DFT results

Fe3Si in Pm-3m was studied in DFT-r2SCAN, where its 3d orbital population per Fe atom (occupied states) equals 6.8, its band center ε_3d − EF of occupied Fe states equals -2.99 eV, its 3p orbital population per Si atom (occupied states) equals 3.3 and its band center ε_3p − EF of occupied Si states equals -4.75 eV.

LiCa4F10 in C2/m was studied in DFT-r2SCAN, where its mean Bader charge on lithium atoms equals 0.92 e, its mean Bader charge on calcium atoms equals 1.70 e and its mean Bader charge on fluorine atoms equals -0.77 e.

B2Na2O10TeTm2 in P21/c was studied in DFT-r2SCAN (remark: 4f levels left out), where its hull distance equals 0.0 meV/atom, its mass density equals 5.79 g/cm³ and its formation energy per atom including spin-orbit coupling equals -2.675 eV/atom.

Within r²SCAN shifted to the HSE06 gap, Ba2GdO6Pa in C2/m is found to have a long-wavelength refractive index of 1.94, an ε∞ of 3.77, a refractive index at 589 nm of 1.97, a double refraction at long wavelengths of 0.022, a birefringence Δn at 589 nm of 0.023 and an Abbe coefficient of 46.